Crystal; Symmetry; Method; Constant-volume heat capacity at 50 K [J/(mol K)]; Constant-volume heat capacity at 100 K [J/(mol K)]; Constant-volume heat capacity at 200 K [J/(mol K)]; Constant-volume heat capacity at 298 K [J/(mol K)]; Constant-volume heat capacity at 600 K [J/(mol K)]; Constant-volume heat capacity at 1000 K [J/(mol K)]
EuH2; Pnma; DFT (r2SCAN); 14.7; 21.9; 29.7; 40.5; 60.9; 69.0